Calculated properties

HSE06 predicts that tetragonal CsGdSe₄ in P4/nbm has a calculated energy band gap of 1.33 eV. HSE06 predicts that trigonal TaNb₃TiN₅ in P3m1 has a calculated energy band gap of 0.00 eV. HSE12 predicts that beta-bismuth tetratitanate (uniaxial ε_[010] = +1%, ε⊥ = 0) has a calculated energy band gap of 3.98 eV. In experiments on unstrained Bi2Ti4O11 (monoclinic, C2/c), the optical gap is 3.24 eV (powder, UV-Vis diffuse reflectance). HSE06 predicts that hexagonal YScNi₄Ga₂ in P-6m2 has a calculated energy band gap of 0.00 eV. r2SCAN predicts that hexagonal SrMg₃Cd₂ in P6/mmm has a calculated energy band gap of 0.00 eV. HSE06 gives orthorhombic CrN (chromium(III) nitride) in Immm a calculated energy band gap of 1.47 eV. HSE06 gives rhombohedral BaSn₂P₂ in R-3m a calculated energy band gap of 0.17 eV. HSE06 gives rhombohedral LiGe₃SbTe₅ in R3m a calculated energy band gap of 1.02 eV. HSE06 predicts that monoclinic K₂CeS₃ in C2/m has a calculated energy band gap of 2.43 eV. HSE06 predicts that trigonal Rb₃CaV₂F₉ in P-3m1 has a calculated energy band gap of 3.78 eV. r2SCAN0 predicts that triclinic Cs₆Lu₈O₁₂(O₂)₃ in P-1 has a calculated energy band gap of 4.19 eV. B1WC predicts that cubic Cs₂LiYI₆ in Fm-3m (ε_[110] = +2%, uniaxial) has a calculated energy band gap of 3.98 eV. r2SCAN+U predicts that cubic Y₃Fe₅O₁₂ (yttrium iron garnet) in Ia-3d has a calculated energy band gap of 2.24 eV. In experiments on it, the band gap is 3.0 eV. mTASK predicts that Cs4Ag2AsSb in Amm2 has a calculated energy band gap of 2.31 eV. LDA gives monoclinic C₁₄H₈Se₂ in P2₁/c (+2% isotropic strain within the (100) plane) a calculated energy band gap of 2.36 eV. HSE06 gives cubic LuAuPb in F-43m a calculated energy band gap of 0.00 eV.